[r²SCAN+rVV10] MgAgKCl4 (P21/m, No. 11): b-axis hole effective mass = 3.1 m0, m* of holes at 5° from the c-axis = 30 m0
[r²SCAN+rVV10] AlY3Se6 (Cmc21, No. 36): energy above the hull (EAH) = 2 meV/atom, cohesive energy = 5.19 eV atom⁻¹, theoretical density = 4.95 g/cm^3
[r²SCAN] ZnAg6La2 (P-3m1, No. 164): average Bader volume of La = 23.2 Å^3, average Bader volume of Ag = 21.9 Å^3, average Bader volume of Zn = 17.5 Å^3
[PBEsol+D3(BJ)] ordered GaP0.375As0.625 (Cm, No. 8), neutral P-site vacancy (V_P) (site 1 of 3), 32-atom cell: calculated energy of the lowest unoccupied state relative to the highest occupied state = 0.000 eV